First-principles data

Na2Ru2O7 in C2/m, No. 12 by r²SCAN -> avg. spin mag. moment per Ru (own + induced) 1.3 μ_B